1. ScZrIrPt (space group F4̄3m): DFT (r2SCAN) unscreened plasma frequency 5.96 eV, Fermi velocity vF (rms) 5.88 ×10⁵ m/s, electrical resistivity times electron MFP 8.52 ×10⁻¹⁶ Ω m²
2. PtMn (space group P4/mmm): DFT (r2SCAN) net magnetic moment μ 0.00 μ_B/atom
3. Ra₂TeSe₂ (space group I4/mmm): r2SCAN+rVV10 shifted to the HSE06 gap RI (long-wavelength limit) 2.59, ion-clamped dielectric constant 6.72, real refractive index (589 nm) 2.91, long-wavelength birefringence 0.849, birefringence Δn at 589 nm 1.313, photon energy at which the direct absorption coefficient reaches 1 μm⁻¹ 2.58 eV
4. BaRh₂P₂ (space group I4/mmm): DFT (r2SCAN) ρλ figure of merit along the worst transport axis 18.3 ×10⁻¹⁶ Ω m²